With PBEsol, we obtain for Ba2Ge (space group Fm-3m) (remark: without LO-TO splitting) an ω_max(Γ) of 110 cm^-1. With r²SCAN, we obtain for ZrNi5Zn7 (space group Imm2) a density of states at the Fermi energy of 0.54 per eV per atom. With r²SCAN, we obtain for Sc4Co2Rh (space group R-3m) an E_f of -0.38 eV/atom. With r²SCAN, we obtain for AgZr2(PO4)3 (space group R-3c) a constant-volume specific heat (Cv, 298 K) of 0.523 J/(g K). With PBEsol, we obtain for GaBAsSb (space group P3m1) an E_f of 0.23 eV/atom. Calculations on Fe2(HPO3)F2 (space group Pnma) with r2SCAN+U shifted to the HSE06 gap yield a refractive index at 589 nm for light polarized along a of 1.68, a RI at 589 nm (along b) of 1.70 and an index of refraction along c at a wavelength of 589 nm of 1.67. Calculations on VSiO3 (space group C2/c) with HSE06 yield a largest sphere-integrated V moment magnitude of 2.25 Bohr magnetons. Calculations on AcAuAsH (space group P3m1) with r²SCAN yield an electron DOS mass mde of 0.36 mₑ, an effective density of states in the conduction band at 300 K of 5.4e+18 per cm³, a splitting between the lowest and second-lowest conduction bands of 2.41 eV, a hole eff. mass of 0.17 mₑ, a hole density-of-states effective mass of 0.38 mₑ and a valence-band effective DOS at 300 K of 5.8e+18 per cm³. Calculations on BaSr2RhO5 (space group Immm) with r²SCAN yield a magnetic moment per atom of 0.00 μB per atom. Calculations on Sr2YSbO6 (11-20) (space group R-3) (film 11.7 angstroms in thickness) with rVV10 yield a CBM depth below vacuum of 3.38 eV. Calculations on ZnScRhO4 (001) (space group Imma) (terminated by half a layer of Rh2O4 over Zn, from the bulk band edges) with r²SCAN yield a surface ionization potential of 5.92 eV. Calculations on Na2MgNpSe4 (space group P2/m) with r²SCAN yield an effective mass of electrons of 8.10 mₑ. Calculations on rock-salt SnSb (space group Fm-3m) with r²SCAN yield a bulk modulus of 58 GPa. Calculations on BaPbP2O7 (space group Pnma) with r²SCAN yield an effective hole mass parallel to a of 3.9 mₑ and a hole effective mass along the b axis of 4.1 mₑ. With r²SCAN, we obtain for a neutral Ni vacancy in Ta3Ni4Pt2 (space group I4/mmm) (Ni-rich regime) a defect formation energy of 1.75 eV. With r²SCAN, we obtain for Li3CeY2Se6 (space group C2/m) a number of electrons in occupied 5d states per Ce atom of 1.8, a number of electrons in occupied 4f states per Ce atom of 1.2, a Ce 4f-band center vs. VBM (occupied states) of -0.25 eV, a number of electrons in occupied 4d states per Y atom of 1.8, a number of electrons in occupied 4p states per Se atom of 4.8 and a Se 4p-band center vs. VBM (occupied states) of -2.99 eV. With HSE06+D3(BJ), we obtain for a sheet of TaSe2 (two layers, turned 180°, Se over Se) a calculated bandgap energy of 0.00 eV. Calculations on BaV4O6 (space group P4/mmm) with SevenNet-l3i5 (machine-learned potential) yield a lowest zone-centre optic mode frequency (negative when imaginary) of 79.48 cm^-1. Calculations on FeCoSe3 (space group Cmc21) with SevenNet-l3i5 (machine-learned potential) yield a lowest zone-centre optic mode frequency (negative when imaginary) of 88.80 cm^-1. Calculations on Rb3ZnNi2F9 (space group P-3m1) with r2SCAN+U yield an average Bader charge of Rb of 0.90 e, an average Bader charge of Zn of 1.52 e, an average Bader charge of Ni of 1.49 e and an average Bader charge of F of -0.80 e. Calculations on PdSiTe4 (space group C2/m) with r2SCAN+rVV10 yield a number of electrons in occupied 4d states per Pd atom of 9.1, a centroid of the occupied Pd 4d PDOS (EF = 0) of -4.24 eV, a number of electrons in occupied 3p states per Si atom of 2.6, a number of electrons in occupied 5s states per Te atom of 1.8, a centroid of the occupied Te 5s PDOS (EF = 0) of -11.50 eV and a number of electrons in occupied 5p states per Te atom of 4.1. With r2SCAN+U+rVV10, we obtain for MnVCl6 (space group P1) an E_f of -1.38 eV/atom. With r²SCAN, we obtain for Ca6Au5Zn (space group Immm) an imaginary part of the dielectric constant due to interband transitions at 3 eV of 6.1 and an imaginary part of the dielectric constant due to interband transitions at 5 eV of 5.4. With r²SCAN, we obtain for TaNi5 (space group C2/m) a mass per unit volume of 11.43 g/cm^3, an average nearest-neighbor distance of 2.489 angstrom, a cell parameter a of 8.066 angstrom, a cell parameter along the b axis of 3.541 angstrom, a lattice parameter c of 5.104 angstrom and a lattice parameter β (conventional cell) of 109.0 °. With r²SCAN, we obtain for Sc4RhCu3 (space group Pmmm) a number of electrons in occupied 3d states per Sc atom of 1.9, a centroid of the occupied Sc 3d PDOS (EF = 0) of -2.10 eV, a number of electrons in occupied 4d states per Rh atom of 8.4, a centroid of the occupied Rh 4d PDOS (EF = 0) of -2.87 eV, a number of electrons in occupied 3d states per Cu atom of 9.7 and a centroid of the occupied Cu 3d PDOS (EF = 0) of -3.39 eV. With r²SCAN, we obtain for PbFCl-type SrBrF (T = 300 K) an ω at 50% κph accumulation of 69 cm^-1 and an ω at 90% κph accumulation of 145 cm^-1. With HSE06, we obtain for P incorporated on the Se sublattice (site 3 of 5) in Cd7ZnSe5Te3 (space group P3m1) (1/15 substitution) a calculated electronic gap between occupied and empty levels of 0.000 eV. Calculations on Li2MgSi (space group P-43m) with r2SCAN+SOC (remark: The undoped crystal's own electrons and holes change the coefficient by 10 μV/K or more up to 10¹⁹ per cm³ at 600 K and up to 10²⁰ at 900 K, and the second set's often at heavier doping and lower temperature too. Those values hang on the gap, and on giving electrons and holes the same relaxation time. r2SCAN usually makes a gap too narrow. HSE06 gives these bands a gap of 0.49 eV) yield a S_undoped(300 K) with DOS scattering of -42 μV K⁻¹, a S_undoped(600 K) with DOS scattering of -77 μV K⁻¹ and a S_undoped(900 K) with DOS scattering of -61 μV K⁻¹. With r²SCAN, we obtain for Ti4AuC3 (space group P63/mmc) a ⟨V_Bader⟩(Ti) of 8.5 Å³, a ⟨V_Bader⟩(Au) of 23.8 Å³ and a ⟨V_Bader⟩(C) of 12.8 Å³. With r²SCAN, we obtain for Ca10Pt7Si3 (10-10) (space group P63/mcm) (terminated by Ca2Pt3Si over 2 Ca and, on the other side, terminated by 2 Ca over Si) a surface energy averaged over both terminations of 0.95 J m-2 and a mean surface stress (fxx + fyy)/2 (tension positive) of 0.9 N/m. With HSE06, we obtain for C24H20BCs (space group I-42m) an ion-clamped dielectric constant of 2.64, a n of 1.63, a birefringence δ of 0.015, a normal-incidence reflectivity from ε∞ of 0.057 and an electronic polarisability of 42.7 Å³ per formula unit. With r²SCAN, we obtain for SmIr2Si2 (space group P4/nmm) a G-modulus of 72.7 GPa, a tensile modulus of 194 GPa, a Poisson's coefficient ν of 0.33, a mass per unit volume of 11.6 g/cm^3, a bulk modulus of elasticity of 190 GPa and an A^U of 0.05.